Simulation summary

Hf4O4TeS3 (Amm2) by HSE06+D3 => cell volume per atom 16.3 Å^3/atom
Ga₂BNP₂ (Cm, monoclinic) by GGA-PBEsol => cell volume per atom 14.0 Å^3/atom
MgZrO3 (P4mm) by r²SCAN => cell volume per atom 14.1 Å^3/atom
Sc₂ZrRu (Immm, orthorhombic) by r²SCAN => cell volume per atom 20.0 Å^3/atom